Crystal; Space group; Functional; Density of states at the Fermi energy including spin-orbit interaction [per eV per atom]
Ac4Br5Sb; C2/m; r2SCAN+rVV10; 0.29
ordered ScPt2In0.5Al0.5; P-3m1; r2SCAN; 0.54